Within DFT (r2SCAN), LiNbBr3 in P63/mmc is found to have a unit cell volume (10 atoms) of 329.6 Å³.
AuIn<sub>31</sub>Sb<sub>32</sub> in P-43m was studied in r2SCAN+rVV10, where its unit cell volume equals 2205 Å³, its number of formula units Z equals 1 and its volume per atom equals 34.45 Å³.
Within DFT (r2SCAN), Ca<sub>2</sub>Y<sub>2</sub>O<sub>5</sub> in P2<sub>1</sub>/m is found to have a unit cell volume of 503.6 Å³ and a number of atoms in the cell of 36.
AuAg<sub>2</sub>InSn<sub>4</sub> in P-3m1 was studied in DFT (r2SCAN), where its unit cell volume (8 atoms) equals 195.5 Å³.
La<sub>2</sub>Lu<sub>2</sub>SiGeO in Cmmm was studied in DFT (PBEsol), where its unit cell volume equals 628.3 Å³ and its number of atoms in the cell equals 28.
wurtzite beryllium selenide was studied in DFT (r2SCAN), where its unit cell volume (4 atoms) equals 68.88 Å³ and its volume per atom equals 17.22 Å³.
Within DFT (PBEsol), sodium hexafluoroplatinate in P-3m1 is found to have a unit cell volume of 112.4 Å³, a number of formula units Z of 1 and a volume per atom of 12.49 Å³.
HgMn<sub>4</sub>S<sub>2</sub>Te<sub>3</sub> in R3m was studied in MACE-MPA-0 (machine-learned potential) (remark: not the ground state), where its unit cell volume (hexagonal axes, Z = 3) equals 882.6 Å³ and its volume per atom equals 29.42 Å³.
Within rev-vdW-DF2, WTiSe<sub>2</sub>Te<sub>2</sub> in P3m1 is found to have a unit cell volume (6 atoms) of 142.3 Å³.
Within DFT (r2SCAN), CuSi<sub>35</sub>C<sub>36</sub> in P3m1 is found to have a unit cell volume (72 atoms) of 747.4 Å³.
WMoIrAg in Pmm2 was studied in SevenNet-0 (machine-learned potential) (remark: doubtful: it relaxed to a cell whose proportions differ from the given one's by over 8%), where its unit cell volume equals 62.74 Å³, its number of atoms in the cell equals 4 and its volume per atom equals 15.69 Å³.
Within DFT (r2SCAN), elpasolite CLYC in Fm-3m is found to have a unit cell volume (40 atoms) of 1149 Å³ and a volume per atom of 28.73 Å³.
Within DFT (r2SCAN), InN in Pa-3 is found to have a unit cell volume (16 atoms) of 232.0 Å³.
Within hybrid DFT (HSE06), CaLu<sub>2</sub>S<sub>4</sub> in Pnma is found to have a unit cell volume of 659.7 Å³ and a number of atoms in the cell of 28.
Within PET-OMAD-S (machine-learned potential), MgCd<sub>2</sub>S<sub>2</sub>Se in I4mm is found to have a unit cell volume (Z = 2) of 240.3 Å³.
Within DFT (r2SCAN), Pt<sub>5</sub>AgAs in P4/mmm is found to have a unit cell volume (7 atoms) of 113.2 Å³.